DFT results

r2SCAN+rVV10 predicts that LaYSe<sub>3</sub> [Pnma, No. 62] has an rms vibrational amplitude of La in the a direction at 298 K of 0.085 Å, a √⟨u_b²⟩ of La at 298 K of 0.074 Å, a root mean square atomic displacement (La, ∥ c, 298 K) of 0.092 Å, an rms vibrational amplitude of Y in the a direction at 298 K of 0.100 Å, a √⟨u_b²⟩ of Y at 298 K of 0.081 Å and a root mean square atomic displacement (Y, ∥ c, 298 K) of 0.088 Å.